First-principles data

| formula | space group | method | total magnetic moment [μB/formula unit] |
|---|---|---|---|
| Sc₅Hf₆N₁₂ | P3̄m1, trigonal | r²SCAN | 0.00 |